Calculated properties

With Boltzmann equation in r2SCAN, with Ca's mass set to 24.3, we obtain for CaGa₁₀O₁₆ (R3m) (temperature: 300, mass of: Ca, mass: 24.3) a share of the lattice thermal conductivity that is tunnelling between modes at 300 K by the Boltzmann equation in r2SCAN, with one element's mass changed of 17.07 %, a share of the heat-carrying phonons' scattering that is by four-phonon collisions at 300 K by the Boltzmann equation in r2SCAN, with one element's mass changed of 7.5 %, a free path beyond which half of the heat is carried at 300 K by the Boltzmann equation in r2SCAN, with one element's mass changed of 35.0 nm, a lattice thermal conductivity along a at 300 K by the Boltzmann equation in r2SCAN, with one element's mass changed of 4.14 W/(m K), a lattice thermal conductivity along b at 300 K by the Boltzmann equation in r2SCAN, with one element's mass changed of 4.14 W/(m K) and a lattice thermal conductivity along c at 300 K by the Boltzmann equation in r2SCAN, with one element's mass changed of 5.78 W/(m K).